First-principles data

Calculations on Ag3Ga2Mg2 (Immm) with r²SCAN yield an orbital-resolved DOS at E_F for Ag 4d (eV⁻¹ per Ag atom) of 0.042, an orbital-resolved DOS at E_F for Ga 4s (eV⁻¹ per Ga atom) of 0.067 and an orbital-resolved DOS at E_F for Ga 4p (eV⁻¹ per Ga atom) of 0.45.
Calculations on Na2Cu2PuSe4 (C2/m) with r²SCAN yield an orbital-resolved DOS at E_F for Cu 3d (eV⁻¹ per Cu atom) of 0.26, an orbital-resolved DOS at E_F for Pu 6d (eV⁻¹ per Pu atom) of 0.045, an orbital-resolved DOS at E_F for Pu 5f (eV⁻¹ per Pu atom) of 2.59 and an orbital-resolved DOS at E_F for Se 4p (eV⁻¹ per Se atom) of 0.21.